Computed values

r2SCAN+rVV10 predicts that Ga2Te2Se in Cc, no. 9 has an entropy of lattice vibrations at 50 K of 35.5 J/(mol K), an entropy of lattice vibrations at 100 K of 85.0 J/(mol K), an entropy of lattice vibrations at 200 K of 156.0 J/(mol K), an entropy of lattice vibrations at 298 K of 202.5 J/(mol K), an entropy of lattice vibrations at 600 K of 287.5 J/(mol K) and an entropy of lattice vibrations at 1000 K of 351.0 J/(mol K).
r2SCAN+rVV10 predicts that YbCd2Sb2 in P-3m1, no. 164 has a hull distance of 0.0 meV/atom, a cohesion energy of 2.65 eV/atom, a density of states at the Fermi level of 0.17 per eV per atom, a Sommerfeld parameter γ from the bare DOS at E_F of 2.00 mJ/(mol K²), a ρ of 7.65 g/cm^3 and a heat of formation with spin-orbit effects included of -0.536 eV/atom.